formula, symmetry, functional, ΔE_f [eV per atom]
Sn4CdTe5, I4/m, HSE, -0.29
LaHg2, P6/mmm, r²SCAN, -0.58